DFT results

intermetallic YPd2Ga3 in P6/mmm / DFT (r2SCAN) / cell volume per atom: 17 Å3/atom